Task: estimate the PBEsol+DMFT result for CuSe [R3m].
Answer: electronic heat capacity coefficient γ 3.244 mJ/(mol K²)

Task: estimate the PBEsol+DMFT result for VRu3 [P63/mmc].
Answer: electronic heat capacity coefficient γ 17.844 mJ/(mol K²)

Task: estimate the PBEsol+DMFT result for Ti7GaN2 [Fm-3m].
Answer: electronic heat capacity coefficient γ 44.76 mJ/(mol K²)

Q: What does PBEsol+DMFT give for NaRuO3 [R-3c, rhombohedral] (remark: not the ground state)?
A: The electronic heat capacity coefficient γ is 29.645 mJ/(mol K²).

Task: estimate the PBEsol+DMFT result for HfNi4Zn2Ge [P4/mmm].
Answer: electronic heat capacity coefficient γ 11.848 mJ/(mol K²)

Task: estimate the PBEsol+DMFT result for the (110) Ta3VW4 surface [P4/mmm, tetragonal] (6.7 Å film).
Answer: electronic heat capacity coefficient γ 15.336 mJ/(mol K²)

Q: What does PBEsol+DMFT give for TiS2 [I41/amd]?
A: The electronic heat capacity coefficient γ is 0.462 mJ/(mol K²).
When TiS2 (P-3m1) is measured, the Sommerfeld coefficient is 0.81 mJ/(mol K²) (powder, low-temperature heat capacity).

Q: What does PBEsol+DMFT give for Ta2RuCN2 [Pm, monoclinic]?
A: The electronic heat capacity coefficient γ is 9.132 mJ/(mol K²).

Task: estimate the PBEsol+DMFT result for Pt3NiSe8 [R-3m, rhombohedral].
Answer: electronic heat capacity coefficient γ 7.22 mJ/(mol K²)

Task: estimate the PBEsol+DMFT result for Co2Ni2AgAl5 [P2/m, monoclinic] (at 6 GPa).
Answer: electronic heat capacity coefficient γ 15.47 mJ/(mol K²)

Task: estimate the PBEsol+DMFT result for CoCu7 [Fm-3m] (remark: not the ground state).
Answer: electronic heat capacity coefficient γ 37.288 mJ/(mol K²)

Task: estimate the PBEsol+DMFT result for CrW3 [Immm].
Answer: electronic heat capacity coefficient γ 5.760 mJ/(mol K²)